## Ba2 Cs2 Te3 (R-3m, no. 166), (0001) facet
r2SCAN+rVV10 results
surface ionization energy: 1.81 eV

## Bi1 Ca1 O3 (P2_1/c, no. 14), (001) facet, terminated by CaO over CaO, from the bulk band edges
HSE06 results
surface ionization energy: 4.50 eV

## Cd2 O3 Zn1 (Imm2, no. 44), (110) facet, terminated by half a layer of Cd over O, from the bulk band edges
r²SCAN results
surface ionization energy: 5.24 eV

## Ba1 F4 Pr2 Te2 (I4/mmm, no. 139), (001) facet
r²SCAN results
remark: 4f levels left out
surface ionization energy: 6.18 eV